Calculated properties

## SrMoO4 (Cmcm)
DFT (r2SCAN) results
unit-cell volume (24 atoms): 397.6 Å³

## As3 Ga2 In2 Sb1 (P3m1, No. 156)
SevenNet-0 (machine-learned potential) results
cell volume: 226.2 Å³
number of atoms in the cell: 8